Task: estimate the r2SCAN with spin–orbit coupling result for hole carriers in chalcopyrite NaPN2 in I-42d, tetragonal.
Answer: Seebeck coefficient at 300 K and a carrier concentration of 1e+18 cm⁻³ 771 μV K⁻¹, Seebeck coefficient at 300 K and a carrier concentration of 1e+19 cm⁻³ 573 μV K⁻¹, Seebeck coefficient at 300 K and a carrier concentration of 1e+20 cm⁻³ 377 μV K⁻¹ and Seebeck coefficient at 300 K and a carrier concentration of 1e+21 cm⁻³ 195 μV K⁻¹

Task: estimate the HSE06 with spin–orbit coupling result for free carriers (electrons) in barium gallium oxide Ba3Ga2O6 in I4/mmm, tetragonal.
Answer: Seebeck coefficient at 300 K and a carrier concentration of 1e+18 cm⁻³ -399 μV K⁻¹, Seebeck coefficient at 300 K and a carrier concentration of 1e+19 cm⁻³ -210 μV K⁻¹ and Seebeck coefficient at 300 K and a carrier concentration of 1e+20 cm⁻³ -74 μV K⁻¹

Task: estimate the r2SCAN with spin–orbit coupling result for electrons in AgInSe2 in Pna21 (remark: The undoped crystal's own electrons and holes change the coefficient by 10 μV/K or more up to 10¹⁸ per cm³ at 900 K, and the second set's often at heavier doping and lower temperature too. Those values hang on the gap, and on giving electrons and holes the same relaxation time. r2SCAN usually makes a gap too narrow. HSE06 gives these bands a gap of 0.99 eV).
Answer: Seebeck coefficient at 300 K and a carrier concentration of 1e+18 cm⁻³ -173 μV K⁻¹ and Seebeck coefficient at 300 K and a carrier concentration of 1e+19 cm⁻³ -57 μV K⁻¹

Task: estimate the HSE06 with spin–orbit coupling result for free carriers (electrons) in strontium calcium nitride SrCa2N2 in P-3m1, trigonal.
Answer: Seebeck coefficient at 300 K and a carrier concentration of 1e+18 cm⁻³ -325 μV K⁻¹, Seebeck coefficient at 300 K and a carrier concentration of 1e+19 cm⁻³ -145 μV K⁻¹, Seebeck coefficient at 300 K and a carrier concentration of 1e+20 cm⁻³ -49 μV K⁻¹ and Seebeck coefficient at 300 K and a carrier concentration of 1e+21 cm⁻³ -61 μV K⁻¹

Q: What does r2SCAN with spin–orbit coupling give for hole carriers in glaserite-type K3YV2O8?
A: The Seebeck coefficient at 300 K and a carrier concentration of 1e+18 cm⁻³ is 769 μV K⁻¹, the Seebeck coefficient at 300 K and a carrier concentration of 1e+19 cm⁻³ is 570 μV K⁻¹, the Seebeck coefficient at 300 K and a carrier concentration of 1e+20 cm⁻³ is 372 μV K⁻¹ and the Seebeck coefficient at 300 K and a carrier concentration of 1e+21 cm⁻³ is 176 μV K⁻¹.

Task: estimate the HSE06 with spin–orbit coupling result for holes in MgCdS2 in P3m1.
Answer: Seebeck coefficient at 300 K and a carrier concentration of 1e+18 cm⁻³ 580 μV K⁻¹, Seebeck coefficient at 300 K and a carrier concentration of 1e+19 cm⁻³ 384 μV K⁻¹, Seebeck coefficient at 300 K and a carrier concentration of 1e+20 cm⁻³ 207 μV K⁻¹ and Seebeck coefficient at 300 K and a carrier concentration of 1e+21 cm⁻³ 67 μV K⁻¹

Task: estimate the HSE06 with spin–orbit coupling result for free carriers (electrons) in tetragonal strontium disilicide.
Answer: Seebeck coefficient at 300 K and a carrier concentration of 1e+18 cm⁻³ -1 μV K⁻¹, Seebeck coefficient at 300 K and a carrier concentration of 1e+19 cm⁻³ -1 μV K⁻¹, Seebeck coefficient at 300 K and a carrier concentration of 1e+20 cm⁻³ -2 μV K⁻¹ and Seebeck coefficient at 300 K and a carrier concentration of 1e+21 cm⁻³ -3 μV K⁻¹

Q: What does HSE06 hybrid DFT give for hole carriers in SmSF in P4/nmm, tetragonal?
A: The Seebeck coefficient at 300 K and a carrier concentration of 1e+18 cm⁻³ is 572 μV K⁻¹, the Seebeck coefficient at 300 K and a carrier concentration of 1e+19 cm⁻³ is 375 μV K⁻¹, the Seebeck coefficient at 300 K and a carrier concentration of 1e+20 cm⁻³ is 186 μV K⁻¹ and the Seebeck coefficient at 300 K and a carrier concentration of 1e+21 cm⁻³ is 39 μV K⁻¹.

Q: What does r2SCAN with spin–orbit coupling give for hole carriers in bismuth magnesium vanadium oxide BiMg2VO6 in Cmcm, orthorhombic?
A: The Seebeck coefficient at 300 K and a carrier concentration of 1e+18 cm⁻³ is 680 μV K⁻¹, the Seebeck coefficient at 300 K and a carrier concentration of 1e+19 cm⁻³ is 482 μV K⁻¹, the Seebeck coefficient at 300 K and a carrier concentration of 1e+20 cm⁻³ is 286 μV K⁻¹ and the Seebeck coefficient at 300 K and a carrier concentration of 1e+21 cm⁻³ is 99 μV K⁻¹.

Q: What does HSE06 with spin–orbit coupling give for hole carriers in K2H7P3O9 in P-1, triclinic (remark: The holes are so heavy that they may hop rather than move in bands, which the calculation assumes)?
A: The Seebeck coefficient at 300 K and a carrier concentration of 1e+18 cm⁻³ is 727 μV K⁻¹, the Seebeck coefficient at 300 K and a carrier concentration of 1e+19 cm⁻³ is 529 μV K⁻¹, the Seebeck coefficient at 300 K and a carrier concentration of 1e+20 cm⁻³ is 330 μV K⁻¹ and the Seebeck coefficient at 300 K and a carrier concentration of 1e+21 cm⁻³ is 131 μV K⁻¹.

Q: What does HSE06 with spin–orbit coupling give for free carriers (electrons) in barium strontium sulfide BaSrS2 in R-3m, rhombohedral?
A: The Seebeck coefficient at 300 K and a carrier concentration of 1e+18 cm⁻³ is -498 μV K⁻¹, the Seebeck coefficient at 300 K and a carrier concentration of 1e+19 cm⁻³ is -302 μV K⁻¹, the Seebeck coefficient at 300 K and a carrier concentration of 1e+20 cm⁻³ is -126 μV K⁻¹ and the Seebeck coefficient at 300 K and a carrier concentration of 1e+21 cm⁻³ is -32 μV K⁻¹.

Q: What does r2SCAN with spin–orbit coupling give for holes in Hg2TeO3 in Pma2?
A: The Seebeck coefficient at 300 K and a carrier concentration of 1e+18 cm⁻³ is 502 μV K⁻¹, the Seebeck coefficient at 300 K and a carrier concentration of 1e+19 cm⁻³ is 306 μV K⁻¹ and the Seebeck coefficient at 300 K and a carrier concentration of 1e+20 cm⁻³ is 129 μV K⁻¹.

Task: estimate the HSE06 with spin–orbit coupling result for holes in La2O(CN2)2 in C2/c.
Answer: Seebeck coefficient at 300 K and a carrier concentration of 1e+18 cm⁻³ 677 μV K⁻¹, Seebeck coefficient at 300 K and a carrier concentration of 1e+19 cm⁻³ 479 μV K⁻¹, Seebeck coefficient at 300 K and a carrier concentration of 1e+20 cm⁻³ 284 μV K⁻¹ and Seebeck coefficient at 300 K and a carrier concentration of 1e+21 cm⁻³ 111 μV K⁻¹

Q: What does r2SCAN with spin–orbit coupling give for hole carriers in magnesium aluminum nitride Mg3Al2N4 in C2/c, monoclinic?
A: The Seebeck coefficient at 300 K and a carrier concentration of 1e+18 cm⁻³ is 658 μV K⁻¹, the Seebeck coefficient at 300 K and a carrier concentration of 1e+19 cm⁻³ is 460 μV K⁻¹, the Seebeck coefficient at 300 K and a carrier concentration of 1e+20 cm⁻³ is 265 μV K⁻¹ and the Seebeck coefficient at 300 K and a carrier concentration of 1e+21 cm⁻³ is 94 μV K⁻¹.

Q: What does r2SCAN with spin–orbit coupling give for free carriers (electrons) in zinc indium aluminum oxide Zn3InAlO6 in R3m, rhombohedral?
A: The Seebeck coefficient at 300 K and a carrier concentration of 1e+18 cm⁻³ is -330 μV K⁻¹, the Seebeck coefficient at 300 K and a carrier concentration of 1e+19 cm⁻³ is -149 μV K⁻¹ and the Seebeck coefficient at 300 K and a carrier concentration of 1e+20 cm⁻³ is -41 μV K⁻¹.

Task: estimate the HSE06 with spin–orbit coupling result for hole carriers in zirconium triselenide (ZrSe3) in P21/m, monoclinic.
Answer: Seebeck coefficient at 300 K and a carrier concentration of 1e+18 cm⁻³ 500 μV K⁻¹, Seebeck coefficient at 300 K and a carrier concentration of 1e+19 cm⁻³ 306 μV K⁻¹, Seebeck coefficient at 300 K and a carrier concentration of 1e+20 cm⁻³ 133 μV K⁻¹ and Seebeck coefficient at 300 K and a carrier concentration of 1e+21 cm⁻³ 37 μV K⁻¹

Task: estimate the r2SCAN with spin–orbit coupling result for free carriers (electrons) in Ag2HgSnTe2Se2 in C2, monoclinic (remark: The undoped crystal's own electrons and holes change the coefficient by 10 μV/K or more up to 10¹⁸ per cm³ at 300 K, up to 10¹⁹ at 600 K and up to 10¹⁹ at 900 K, and the second set's often at heavier doping and lower temperature too. Those values hang on the gap, and on giving electrons and holes the same relaxation time. r2SCAN usually makes a gap too narrow. HSE06 gives these bands a gap of 0.32 eV).
Answer: Seebeck coefficient at 300 K and a carrier concentration of 1e+18 cm⁻³ -124 μV K⁻¹, Seebeck coefficient at 300 K and a carrier concentration of 1e+19 cm⁻³ -64 μV K⁻¹ and Seebeck coefficient at 300 K and a carrier concentration of 1e+20 cm⁻³ -56 μV K⁻¹

Q: What does HSE06 with spin–orbit coupling give for free carriers (electrons) in hafnium titanium palladium arsenide Hf2TiPd4As4 in Pm, monoclinic?
A: The Seebeck coefficient at 300 K and a carrier concentration of 1e+18 cm⁻³ is 2 μV K⁻¹, the Seebeck coefficient at 300 K and a carrier concentration of 1e+19 cm⁻³ is 1 μV K⁻¹, the Seebeck coefficient at 300 K and a carrier concentration of 1e+20 cm⁻³ is -6 μV K⁻¹ and the Seebeck coefficient at 300 K and a carrier concentration of 1e+21 cm⁻³ is -30 μV K⁻¹.

Q: What does HSE06 with spin–orbit coupling give for electrons in MgTiF6 in R-3 (remark: The electrons are so heavy that they may hop rather than move in bands, which the calculation assumes)?
A: The Seebeck coefficient at 300 K and a carrier concentration of 1e+18 cm⁻³ is -904 μV K⁻¹, the Seebeck coefficient at 300 K and a carrier concentration of 1e+19 cm⁻³ is -706 μV K⁻¹, the Seebeck coefficient at 300 K and a carrier concentration of 1e+20 cm⁻³ is -507 μV K⁻¹ and the Seebeck coefficient at 300 K and a carrier concentration of 1e+21 cm⁻³ is -308 μV K⁻¹.

Task: estimate the r2SCAN with spin–orbit coupling result for holes in GaNb3O9 in Pmc21.
Answer: Seebeck coefficient at 300 K and a carrier concentration of 1e+18 cm⁻³ 691 μV K⁻¹, Seebeck coefficient at 300 K and a carrier concentration of 1e+19 cm⁻³ 493 μV K⁻¹, Seebeck coefficient at 300 K and a carrier concentration of 1e+20 cm⁻³ 297 μV K⁻¹ and Seebeck coefficient at 300 K and a carrier concentration of 1e+21 cm⁻³ 112 μV K⁻¹

Task: estimate the r2SCAN with spin–orbit coupling result for holes in RbTbS2 in R-3m.
Answer: Seebeck coefficient at 300 K and a carrier concentration of 1e+18 cm⁻³ 506 μV K⁻¹, Seebeck coefficient at 300 K and a carrier concentration of 1e+19 cm⁻³ 314 μV K⁻¹, Seebeck coefficient at 300 K and a carrier concentration of 1e+20 cm⁻³ 158 μV K⁻¹ and Seebeck coefficient at 300 K and a carrier concentration of 1e+21 cm⁻³ 48 μV K⁻¹

Q: What does HSE06 with spin–orbit coupling give for holes in AgSO3F in P21?
A: The Seebeck coefficient at 300 K and a carrier concentration of 1e+18 cm⁻³ is 709 μV K⁻¹, the Seebeck coefficient at 300 K and a carrier concentration of 1e+19 cm⁻³ is 511 μV K⁻¹, the Seebeck coefficient at 300 K and a carrier concentration of 1e+20 cm⁻³ is 312 μV K⁻¹ and the Seebeck coefficient at 300 K and a carrier concentration of 1e+21 cm⁻³ is 115 μV K⁻¹.

Task: estimate the r2SCAN with spin–orbit coupling result for holes in PtO in P42/mmc (remark: The undoped crystal's own electrons and holes change the coefficient by 10 μV/K or more up to 10²⁰ per cm³ at 300 K, up to 10²¹ at 600 K and up to 10²¹ at 900 K, and the second set's often at heavier doping and lower temperature too. Those values hang on the overlap, and on giving electrons and holes the same relaxation time. r2SCAN can close a real gap).
Answer: Seebeck coefficient at 300 K and a carrier concentration of 1e+18 cm⁻³ 20 μV K⁻¹, Seebeck coefficient at 300 K and a carrier concentration of 1e+19 cm⁻³ 23 μV K⁻¹, Seebeck coefficient at 300 K and a carrier concentration of 1e+20 cm⁻³ 57 μV K⁻¹ and Seebeck coefficient at 300 K and a carrier concentration of 1e+21 cm⁻³ 77 μV K⁻¹

Q: What does r2SCAN with spin–orbit coupling give for hole carriers in calcium lanthanum copper sulfide CaLa4Cu6S10 in P-1, triclinic?
A: The Seebeck coefficient at 300 K and a carrier concentration of 1e+18 cm⁻³ is 514 μV K⁻¹, the Seebeck coefficient at 300 K and a carrier concentration of 1e+19 cm⁻³ is 319 μV K⁻¹, the Seebeck coefficient at 300 K and a carrier concentration of 1e+20 cm⁻³ is 155 μV K⁻¹ and the Seebeck coefficient at 300 K and a carrier concentration of 1e+21 cm⁻³ is 55 μV K⁻¹.

Task: estimate the HSE06 with spin–orbit coupling result for electrons in BaTi2O5 in C2/m.
Answer: Seebeck coefficient at 300 K and a carrier concentration of 1e+18 cm⁻³ -492 μV K⁻¹, Seebeck coefficient at 300 K and a carrier concentration of 1e+19 cm⁻³ -296 μV K⁻¹, Seebeck coefficient at 300 K and a carrier concentration of 1e+20 cm⁻³ -125 μV K⁻¹ and Seebeck coefficient at 300 K and a carrier concentration of 1e+21 cm⁻³ -32 μV K⁻¹

Q: What does r2SCAN with spin–orbit coupling give for free carriers (electrons) in antimony sulfobromide (SbSBr) in Pnma, orthorhombic?
A: The Seebeck coefficient at 300 K and a carrier concentration of 1e+18 cm⁻³ is -565 μV K⁻¹, the Seebeck coefficient at 300 K and a carrier concentration of 1e+19 cm⁻³ is -367 μV K⁻¹, the Seebeck coefficient at 300 K and a carrier concentration of 1e+20 cm⁻³ is -176 μV K⁻¹ and the Seebeck coefficient at 300 K and a carrier concentration of 1e+21 cm⁻³ is -25 μV K⁻¹.

Q: What does HSE06 with spin–orbit coupling give for hole carriers in strontium zinc molybdenum oxide Sr2ZnMoO6 in I4/m, tetragonal?
A: The Seebeck coefficient at 300 K and a carrier concentration of 1e+18 cm⁻³ is 723 μV K⁻¹, the Seebeck coefficient at 300 K and a carrier concentration of 1e+19 cm⁻³ is 525 μV K⁻¹, the Seebeck coefficient at 300 K and a carrier concentration of 1e+20 cm⁻³ is 329 μV K⁻¹ and the Seebeck coefficient at 300 K and a carrier concentration of 1e+21 cm⁻³ is 149 μV K⁻¹.

Q: What does r2SCAN with spin–orbit coupling give for holes in Sn2SeS3 in Pm (remark: The undoped crystal's own electrons and holes change the coefficient by 10 μV/K or more up to 10¹⁸ per cm³ at 900 K, and the second set's often at heavier doping and lower temperature too. Those values hang on the gap, and on giving electrons and holes the same relaxation time. r2SCAN usually makes a gap too narrow. HSE06 gives these bands a gap of 1.75 eV)?
A: The Seebeck coefficient at 300 K and a carrier concentration of 1e+18 cm⁻³ is 562 μV K⁻¹, the Seebeck coefficient at 300 K and a carrier concentration of 1e+19 cm⁻³ is 364 μV K⁻¹, the Seebeck coefficient at 300 K and a carrier concentration of 1e+20 cm⁻³ is 176 μV K⁻¹ and the Seebeck coefficient at 300 K and a carrier concentration of 1e+21 cm⁻³ is 61 μV K⁻¹.

Q: What does r2SCAN with spin–orbit coupling give for hole carriers in PNF2 in Cmc21, orthorhombic?
A: The Seebeck coefficient at 300 K and a carrier concentration of 1e+18 cm⁻³ is 789 μV K⁻¹, the Seebeck coefficient at 300 K and a carrier concentration of 1e+19 cm⁻³ is 590 μV K⁻¹, the Seebeck coefficient at 300 K and a carrier concentration of 1e+20 cm⁻³ is 393 μV K⁻¹ and the Seebeck coefficient at 300 K and a carrier concentration of 1e+21 cm⁻³ is 200 μV K⁻¹.

Task: estimate the r2SCAN with spin–orbit coupling result for free carriers (electrons) in Hg5Te4S in R3m, rhombohedral (remark: The undoped crystal's own electrons and holes change the coefficient by 10 μV/K or more up to 10¹⁹ per cm³ at 300 K, up to 10²⁰ at 600 K and up to 10²⁰ at 900 K, and the second set's often at heavier doping and lower temperature too. Those values hang on the gap, and on giving electrons and holes the same relaxation time. r2SCAN usually makes a gap too narrow).
Answer: Seebeck coefficient at 300 K and a carrier concentration of 1e+19 cm⁻³ -117 μV K⁻¹ and Seebeck coefficient at 300 K and a carrier concentration of 1e+20 cm⁻³ -84 μV K⁻¹

Q: What does HSE06 with spin–orbit coupling give for free carriers (electrons) in scandium vanadium oxide ScV3O9 in C2/c, monoclinic?
A: The Seebeck coefficient at 300 K and a carrier concentration of 1e+18 cm⁻³ is -560 μV K⁻¹, the Seebeck coefficient at 300 K and a carrier concentration of 1e+19 cm⁻³ is -363 μV K⁻¹, the Seebeck coefficient at 300 K and a carrier concentration of 1e+20 cm⁻³ is -180 μV K⁻¹ and the Seebeck coefficient at 300 K and a carrier concentration of 1e+21 cm⁻³ is -57 μV K⁻¹.

Q: What does HSE06 with spin–orbit coupling give for hole carriers in Sr5Bi2OS in P4/mmm, tetragonal?
A: The Seebeck coefficient at 300 K and a carrier concentration of 1e+18 cm⁻³ is 324 μV K⁻¹, the Seebeck coefficient at 300 K and a carrier concentration of 1e+19 cm⁻³ is 150 μV K⁻¹ and the Seebeck coefficient at 300 K and a carrier concentration of 1e+20 cm⁻³ is 32 μV K⁻¹.